First-principles data

formula  symmetry  theory  result
Y2ZnS4  Pnma  r2SCAN+rVV10  volume of the conventional unit cell 665.3 Å³; number of atoms in the cell 28; volume per atom 23.76 Å³
ZrNiSi2  Pmn21  DFT-PBEsol  volume of the conventional unit cell (8 atoms) 112.3 Å³